Q: What does band alignment in G0W0 (on r2SCAN's bands) give for SbO5P(110) surface (space group #15)?
A: The surface G₀W₀ ionisation potential (IP) is 12.95 eV and the EA (G0W0, most stable surface) is 6.81 eV.